MgHfRhIr (111) (space group F-43m, #216), terminated by a half-occupied layer of Rh, with Mg beneath and, on the other side, terminated by a half-occupied layer of Rh, with Hf beneath; DFT (r2SCAN); mean surface energy 2.38 J/m²; mean tensile surface stress averaged over directions 2.2 N/m
AgZn3GaS5 (021) (space group P1, #1), AgZn3GaS4-terminated, with S beneath; DFT (r2SCAN); mean surface energy 0.46 J/m²; filled surface states above valence top 0.34 eV; mean tensile surface stress averaged over directions 0.1 N/m
NdAu2Ge2 (101) (space group I4/mmm, #139), Au-terminated, with Ge beneath and, on the other side, Nd-terminated, with Au beneath; DFT (r2SCAN); mean surface energy 0.98 J/m²; mean tensile surface stress averaged over directions 0.9 N/m
Pr5Sn3 (10-10) (space group P63/mcm, #193), PrSn-terminated, with Pr beneath and, on the other side, Pr-terminated, with Pr and Sn beneath; DFT (r2SCAN); mean surface energy 0.93 J/m²; mean tensile surface stress averaged over directions 0.7 N/m
Ba2Nb15O32 (10-11) (space group R-3, #148), terminated by a half-occupied layer of O, with O (out of NbO3), Nb, O (out of NbO2), 2 O (out of 3 O) and Nb beneath and, on the other side, terminated by O (out of 3 O), with NbO (out of NbO2), NbO2 (out of NbO3), a half-occupied layer of O and Nb beneath; DFT (r2SCAN); mean surface energy 1.30 J/m²; mean tensile surface stress averaged over directions 0.1 N/m
ScCo2RuC (100) (space group P4/mmm, #123), CoRuC-terminated, with ScCo beneath and, on the other side, ScCo-terminated, with CoRuC beneath; DFT (r2SCAN); mean surface energy 2.24 J/m²; mean tensile surface stress averaged over directions 2.8 N/m
CaCu4P2 (110) (space group P42/mnm, #136), terminated by 2 Cu, with 2 Cu and P beneath and, on the other side, Ca2P2-terminated, with 2 Cu beneath; DFT (r2SCAN); mean surface energy 1.15 J/m²; mean tensile surface stress averaged over directions 1.3 N/m
Li4Si2H (001) (space group Cmmm, #65), LiSi2-terminated, with Li3H beneath and, on the other side, Li3H-terminated, with LiSi2 beneath; DFT (r2SCAN); mean surface energy 0.84 J/m²; mean tensile surface stress averaged over directions 0.2 N/m
Cu2SnSeS2 (110) (space group Cmc21, #36), CuS-terminated, with CuS beneath and, on the other side, SnSe-terminated, with CuS beneath; DFT (r2SCAN); mean surface energy 0.36 J/m²; mean tensile surface stress averaged over directions 0.4 N/m
Ta4W3Fe (space group Pmmm), (010) surface, ending in Ta2W2 over Ta2WFe and, on the other side, ending in Ta2WFe over Ta2W2; DFT (r2SCAN); mean surface energy 2.98 J/m²; mean tensile surface stress averaged over directions 3.6 N/m
Cu2Ga2SeS3 (20-1) (space group C2, #5), S-terminated, with Ga beneath and, on the other side, Cu-terminated, with S beneath; DFT (r2SCAN); mean surface energy 0.54 J/m²; mean tensile surface stress averaged over directions -0.2 N/m
LaMgZn (11-21) (space group P-62m, #189), MgZn-terminated, with La beneath and, on the other side, terminated by 2 Zn, with 2 La beneath; DFT (r2SCAN); mean surface energy 0.92 J/m²; mean tensile surface stress averaged over directions 0.6 N/m
TaW8Mo3 (20-1) (space group C2/m, #12), Mo-terminated, with Ta beneath and, on the other side, W-terminated, with W, W, W, Mo and W beneath; DFT (r2SCAN); mean surface energy 3.93 J/m²; mean tensile surface stress averaged over directions 3.1 N/m